Calculated properties

TPSS run on PtAlSn (F-43m) (remark: doubtful) finished: density of states within about 0.4 eV of the Fermi level = 0.373 states/eV per atom
r2SCAN run on Ge4Si5C3 (No. 156), +1.6% biaxial strain in the (0001) plane finished: density of states within about 0.4 eV of the Fermi level = 0.088 states/eV per atom, energy relative to the unstrained cell = 5.672 meV/atom, mean in-plane stress, positive in tension = 3.534 GPa
r2SCAN run on Al4CuNiEu2 (No. 6) finished: density of states within about 0.4 eV of the Fermi level = 1.753 states/eV per atom, spin polarisation near the Fermi level = 75.10 %, largest spin moment on one atom = 6.858 μB
LAK run on MnAl12 (Im-3), -0.75% biaxial strain in the (001) plane finished: density of states within about 0.4 eV of the Fermi level = 0.251 states/eV per atom
PBEsol run on GaMn8Zr3 (No. 156), neutral Mn vacancy (V(Mn)) (next to 6 Mn), 36-atom cell finished: density of states within about 0.4 eV of the Fermi level = 1.196 states/eV per atom, spin polarisation near the Fermi level = 3.27 %, largest spin moment on one atom = 1.665 μB
HSE06 run on TiSi2 (P21/m) finished: density of states within about 0.4 eV of the Fermi level = 0.216 states/eV per atom, highest zone-centre vibration of the computed cell = 476.2 cm⁻¹
HSE06 run on Sc3NiAl5 (P31m) finished: density of states within about 0.4 eV of the Fermi level = 0.256 states/eV per atom
r2SCAN+D3(BJ) run on AlPt2TiSr (No. 119), neutral Al vacancy (V(Al)), 25-atom cell finished: density of states within about 0.4 eV of the Fermi level = 0.824 states/eV per atom